With r2SCAN+rVV10, we obtain for Cu₂In₂Te₃S (space group C2) a density of 5.86 g/cm³, an energy above competing phases of 20 meV/atom and a cohesive energy of 3.41 eV/atom. Calculations on PdSeO₄ (space group C2/c) (on the lattice of PdSO4) with HSE06+BSE yield an energy of the lowest bright exciton of 2.996 eV.